Simulation summary

crystal, symmetry, theory, result
cubic Y3Bi5O12, "I213, #199", r2SCAN+U, volume of the conventional unit cell (80 atoms) 1322 Å³
Mn3OF5, Cm, r2SCAN+U, volume of the conventional unit cell (Z = 4) 446.8 Å³